Simulation summary

Within DFT (r2SCAN), amorphous silicon-selenium (47 at.% Si and 53 at.% Se) (remark: a learned potential made the glass) is found to have a static dielectric constant of 7.461. amorphous Zr74Ta21La5 oxide was studied in DFT (r2SCAN) (remark: a learned potential made the glass), where its static dielectric constant equals 22.362. Within DFT (r2SCAN), amorphous Al$_{18.8}$Sr$_{7.6}$Hf$_{7.2}$La$_{6.4}$O$_{59.9}$ (remark: a learned potential made the glass) is found to have a static dielectric constant of 13.949. amorphous Ta93Si7 oxide was studied in DFT (r2SCAN) (remark: a learned potential made the glass), where its static dielectric constant equals 16.460. amorphous germanium-tellurium-sulfur (8 at.% Ge, 27 at.% Te and 65 at.% S) was studied in r²SCAN+rVV10 (remark: a learned potential made the glass), where its static dielectric constant equals 12.5. 21.9In2O3-41.1ZnO-15.1Ga2O3-21.9GeO2 glass (mol%) was studied in DFT (r2SCAN) (remark: a learned potential made the glass), where its static dielectric constant equals 14.809. amorphous Sn60In20W20 oxide was studied in DFT (r2SCAN) (remark: a learned potential made the glass), where its static dielectric constant equals 15.0. Within DFT (r2SCAN), amorphous Zn$_{25.5}$Ge$_{12.6}$Sn$_{3.8}$O$_{58.2}$ (remark: a learned potential made the glass) is found to have a static dielectric constant of 11.3. amorphous In53Ga37Ge10 oxide was studied in DFT (r2SCAN) (remark: a learned potential made the glass), where its static dielectric constant equals 13.6. amorphous SiN$_{0.724}$ (mass density 2.301 g cm⁻³) was studied in DFT (r2SCAN) (remark: a learned potential made the glass), where its static dielectric constant equals 10.563. amorphous Al$_{27.6}$Y$_{12.4}$O$_{60}$ was studied in DFT (r2SCAN) (remark: a learned potential made the glass), where its static dielectric constant equals 12.708. amorphous B$_{24.3}$Si$_{13.1}$O$_{62.6}$ was studied in DFT (r2SCAN) (remark: a learned potential made the glass), where its static dielectric constant equals 3.405. amorphous Nb$_{6.8}$Bi$_{2}$Te$_{23.7}$O$_{67.5}$ was studied in DFT (r2SCAN) (remark: a learned potential made the glass), where its static dielectric constant equals 26.639. Within DFT (r2SCAN), amorphous Hf$_{13.7}$Zr$_{11.2}$Al$_{10.2}$O$_{65}$ (remark: a learned potential made the glass) is found to have a static dielectric constant of 16.440. Within DFT (r2SCAN), amorphous Al$_{25.7}$B$_{11.1}$La$_{7.5}$O$_{34.6}$N$_{21.2}$ (remark: a learned potential made the glass) is found to have a static dielectric constant of 11.388. amorphous Al$_{23.8}$Y$_{10.4}$Si$_{9.1}$O$_{31.8}$N$_{25}$ was studied in DFT (r2SCAN) (remark: a learned potential made the glass), where its static dielectric constant equals 11.548.